- GaAlN₂ (Pmn2₁): RPBE unit cell volume (8 atoms) 93.06 Å³, volume per atom 11.63 Å³
- Dy2Pt2In (P4/mbm): r2SCAN unit cell volume 217.3 Å³, number of atoms in the cell 10
- Ni(NH₂SO₃)₂·4H₂O (P1̄): r2SCAN+U+rVV10 unit cell volume (27 atoms) 237.3 Å³, volume per atom 8.790 Å³
- TaVN (P3̄m1): PBEsol unit cell volume 70.83 Å³, number of formula units Z 2
- RbPbCuF6 (Imma): r2SCAN unit cell volume 598.0 Å³, number of atoms in the cell 36
- FrRb₂Ag₃As₂ (R3̄m): MS2 unit cell volume (hexagonal axes) 738.3 Å³, number of formula units Z 3
- β-Sn (I4₁/amd): GFN1-xTB (tight binding) unit cell volume (4 atoms) 88.95 Å³
- Cs₃Hf₂Cl₉ (P6₃/mmc): r2SCAN+rVV10 unit cell volume 827.4 Å³, number of formula units Z 2
- Hf₂RuPdP₂ (Cm): HSE06 unit cell volume (Z = 2) 208.7 Å³
- 4H-ZnS: PET-OMat-S (machine-learned potential) unit cell volume 161.7 Å³, number of formula units Z 4
- GeP (P6̄m2): r2SCAN+D3(BJ) unit cell volume (Z = 1) 33.95 Å³
- HgMg₂S₂Se (P3m1): PBEsol unit cell volume 148.0 Å³, number of atoms in the cell 6
- Ca2Au2CoNiP4 (C222): PET-OMat-S (machine-learned potential) unit cell volume 332.1 Å³, number of formula units Z 2
- K4CdP2 (R-3m): r2SCAN unit cell volume (hexagonal axes) 757.7 Å³, number of atoms in the cell 21, volume per atom 36.08 Å³
- Ba₂Si₃O₈ (P2₁/c): HSE06 unit cell volume (52 atoms) 830.4 Å³
- LaIrSiC (P4/nmm): OFR2 unit cell volume (Z = 2) 136.7 Å³, volume per atom 17.08 Å³
- LaPt₂Al₂ (P4/mmm): MS2 unit cell volume 97.86 Å³, number of atoms in the cell 5, volume per atom 19.57 Å³
- HfTaAlC (P63mc): r2SCAN unit cell volume 122.1 Å³, number of atoms in the cell 8, volume per atom 15.26 Å³
- γ′-V₂O₅: r2SCAN+U unit cell volume (Z = 4) 385.8 Å³, volume per atom 13.78 Å³
- RhCu4 (R-3m): r2SCAN unit cell volume (hexagonal axes) 181.1 Å³, number of atoms in the cell 15, volume per atom 12.07 Å³
- TaRu₃Ga₂ (P4/mmm): PET-MAD-S 1.6 (machine-learned potential) unit cell volume (6 atoms) 86.11 Å³
- L10 NiFe: PBEsol unit cell volume (Z = 1) 21.50 Å³
- Mn₂Sn (P6₃/mmc): r2SCAN unit cell volume 106.5 Å³, number of atoms in the cell 6
- MnGeS3 (P-1): r2SCAN+rVV10 unit cell volume 215.3 Å³, number of formula units Z 2